First-principles data

NpOs2Al (space group No. 225) | r2SCAN | net magnetic moment 2.74 μB per formula unit
Heusler MnIr2Al (space group No. 225) | AM05 (remark: other calculations of this phase find no net moment) | net magnetic moment 4.00 μB per formula unit
NaV(HPO4)2 (space group No. 15) | r2SCAN+U | net magnetic moment 0.00 μB per formula unit
BaIn2O4 (space group No. 62) | r2SCAN | net magnetic moment 0.00 μB per formula unit
AgGaSn2Bi4 (space group No. 156) | r2SCAN+rVV10 | net magnetic moment 0.00 μB per formula unit
Sr5Mn5O13 (space group No. 83) | r2SCAN (remark: not the ground state) | net magnetic moment 19.00 μB per formula unit
Np2Pt2In (space group No. 127) | r2SCAN (remark: other calculations of this phase find no net moment) | net magnetic moment 7.44 μB per formula unit
NaGa(BO3)F (space group No. 174) | r2SCAN+rVV10 | net magnetic moment 0.00 μB per formula unit
GdPt2Si (space group No. 62) | r2SCAN | net magnetic moment 7.18 μB per formula unit
Fe2Co4Si3Ge (space group No. 25) | PBEsol (remark: another spin order may be lower) | net magnetic moment 4.41 μB per formula unit
FePt4 (space group No. 5) | r2SCAN | net magnetic moment 4.88 μB per formula unit
ZrTaNb4Mn9Sn5 (space group No. 82) | r2SCAN | net magnetic moment 24.88 μB per formula unit